Calculations on Ga substituting for Si at the Sc₃Si₅(11-20)/Si(001) interface (1.12×10¹⁴ atoms/cm²) with r²SCAN (remark: a lone dopant may differ; an idealized interface; this method failed its lab check) yield a ΔE (substituting for Si in bulk Sc₃Si₅, relative to the main interface site) of 0.11 eV.
With r²SCAN, we obtain for substitutional Be on the Ga site at the Pd(001)/GaN(0001) interface (1.42×10¹⁴ atoms/cm²) (remark: a lone dopant may differ; an idealized interface; this method failed its lab check on Si and Ge) a ΔE (substituting for Ga in bulk GaN, relative to the main interface site) of 0.84 eV, an energy on the Ga site in the fifth atomic layer of GaN relative to the main interface site of 0.41 eV, an energy relative to the main interface site (Ga site, third atomic layer of GaN) of 0.22 eV and an energy of the Ga-site substitutional defect in the first atomic layer on the GaN side, relative to the primary interface site of 0.00 eV.
With HSE06, we obtain for the Ge/Si(110) heterojunction with P on an interfacial Ge or Si site (1.59×10¹⁴ atoms/cm²) a site energy w.r.t. the main interface site (substitutional, bulk-like Si) of -0.03 eV, a site energy when replacing a host atom in the third silicon atomic layer, with the main interface site taken as zero of 0.00 eV, a ΔE (substituting for Si in Si atomic layer 2, relative to the main interface site) of 0.01 eV and a site energy w.r.t. the main interface site (substitutional, bulk-like Ge) of 0.03 eV.
With r²SCAN, we obtain for bismuth replacing germanium at the interface between NiGe(001) and Ge(001) (1.03×10¹⁴ atoms/cm²) (remark: the contact is strongly strained; an idealized interface; this method failed its lab check) a site energy w.r.t. the main interface site (substitutional, bulk-like Ge) of 1.44 eV, a substitutional impurity energy in the seventh atomic plane of germanium, referenced to the principal interface site of 1.15 eV, a site energy when replacing a host atom in the third germanium atomic layer, with the main interface site taken as zero of 0.55 eV, an energy on the substitutional site in the first atomic layer of Ge relative to the main interface site of 0.14 eV, an energy relative to the main interface site (Ge site, third atomic layer of NiGe) of 0.00 eV and a ΔE (substituting for Ge in bulk NiGe, relative to the main interface site) of 1.37 eV.
Calculations on Ga_Si substitutional defect at the Si(001)/C49-TiSi₂(010) interface (1.69×10¹⁴ atoms/cm²) with r²SCAN (remark: a nearly equal site gives another shift; the contact is strongly strained; an idealized interface; this method failed its lab check) yield a site energy w.r.t. the main interface site (substitutional, bulk-like Si) of 0.94 eV, a relative energy ΔE (Si site, Si atomic layer 6, main interface site = 0) of 0.85 eV, a site energy when replacing a host atom in the third silicon atomic layer, with the main interface site taken as zero of 0.49 eV, an energy on the substitutional site in the first atomic layer of Si relative to the main interface site of 0.00 eV, a substitutional site energy on the Si site in the first atomic layer of C49-TiSi₂, relative to the main interface site of 0.04 eV and a relative energy of a dopant substituting for Si in bulk C49-TiSi₂ (main interface site = 0) of 0.36 eV.
With r²SCAN, we obtain for Sn impurity on the Ga site at the Au(001)/β-Ga₂O₃(100) interface (2.83×10¹⁴ atoms/cm²) (remark: a lone dopant may differ; an idealized interface; this method failed its lab check on Si and Ge) an E_bulk − E_interface for a substitutional dopant on the Ga site of β-Ga₂O₃, with E_interface taken at the main interface site of 1.57 eV, an E_rel vs. main interface site, impurity substituting for gallium in the sixth monolayer of β-Ga₂O₃ of 1.50 eV, an energy difference from the main interface site for a dopant replacing Ga in the fourth atomic plane of beta-Ga₂O₃ of 2.21 eV and a substitutional site energy on the Ga site in the first atomic layer of β-Ga₂O₃, relative to the main interface site of 0.00 eV.
With r²SCAN, we obtain for B in place of Si at the interface of SiO2 on Si(001), rough model (1.69×10¹⁴ per cm²) (remark: a nearly equal site gives another shift; energies inside the insulator are largely the cost of charging the slab; an idealized interface; this method failed its lab check) an interstitial energy in the SiO₂ interior with respect to the main interface site of 2.86 eV and a ΔE (substituting for O in bulk SiO₂, relative to the main interface site) of 2.81 eV.